DFT (PBEsol) gives Cu3AsTe2Se2 (C2) a volume of the unit cell (16 atoms) of 373.1 Å³ and a volume per atom of 23.32 Å³.

r2SCAN meta-GGA gives the Y-Cu-Tl compound YCuTl$_5$ (#123) a volume of the unit cell (Z = 1) of 176.7 Å³.

r2SCAN+rVV10 predicts that Pd$_3$PtAs$_8$ (palladium platinum arsenide) (#148) has a volume of the unit cell (hexagonal axes) of 648.4 Å³ and a number of formula units Z of 3.

PBE+U predicts that HgCr$_2$O$_5$ (mercury chromium oxide) (#63) has a volume of the unit cell of 468.5 Å³ and a number of atoms in the cell of 32.